Computed values

According to DFT (PBEsol), Zn₃CdIn₂P₂N₈ [P1, #1] has a lowest zone-center optical phonon frequency (negative if imaginary) of 96.63 cm-1.
At the r²SCAN+rVV10 level, F-43m GaP(100) grown on P2₁2₁2₁ As₂O₅(100) shows an interfacial work of separation of 1.64 J m-2, a minimum interfacial distance of 1.88 Å and an interfacial dipole shift of -0.70 eV.
At the LDA (VWN) level, IrCo2RuSi4 [Pmmm] (at 15 GPa) shows a density of states within about 0.2 eV of the Fermi energy of 0.427 states/eV per atom.
According to hybrid DFT (HSE06), SrLaRu₂Ge₂ [P4mm, #99] has an E_form of -0.68 eV atom⁻¹.